DFT results

Co₂Pd₂GeSi (P4mm) by SevenNet-l3i5 (machine-learned potential) => volume of the conventional unit cell 84.29 Å³, number of formula units Z 1
AcLu₃O₄Se₂ (Cm) by PBEsol => unit cell volume 350.3 Å³, number of atoms in the cell 20
ZrTa₃C₄ (Pm3̄m) by PBEsol => cell volume 90.49 Å³, number of atoms in the cell 8, volume per atom 11.31 Å³
Au₄AgGa (P2/m) by HSE06 => conventional cell volume (Z = 1) 103.7 Å³, volume per atom 17.28 Å³
boron monosulfide (P6₃mc) by BEEF-vdW => conventional cell volume (Z = 2) 47.66 Å³
SrYZn₄ (Immm) by HISS => unit cell volume 272.3 Å³, number of formula units Z 2
Li₂CrHf₂S₆ (C2/m) by r²SCAN => unit cell volume (22 atoms) 421.7 Å³
ordered ZnS₀.₅Se₀.₅ (P4̄m2) by PBEsol => unit cell volume (4 atoms) 83.11 Å³
MgNi₂Sb (Immm) by HSE06 => cell volume (Z = 2) 113.6 Å³
BeAs₂ (C222₁) by r²SCAN => unit-cell volume (Z = 4) 246.1 Å³
Rh₂InGa (P4/mmm) by r²SCAN => unit cell volume 59.96 Å³, number of formula units Z 1
ScBAlN₃ (P3m1) by r²SCAN => cell volume (6 atoms) 61.23 Å³, volume per atom 10.21 Å³